Calculated properties

Compound, Space group, Method, Result
B6Nb2Ta2Ti, Cmmm, r2SCAN, mean Bader basin volume V_Bader of Ti 8.5 Å^3; mean Bader basin volume V_Bader of Ta 13.2 Å^3; mean Bader basin volume V_Bader of Nb 12.7 Å^3; mean Bader basin volume V_Bader of B 9.4 Å^3
Sr2Ni3PtGe4, P-4m2, r2SCAN, mean Bader basin volume V_Bader of Sr 17.1 Å^3; mean Bader basin volume V_Bader of Ni 15.4 Å^3; mean Bader basin volume V_Bader of Pt 22.9 Å^3; mean Bader basin volume V_Bader of Ge 18.6 Å^3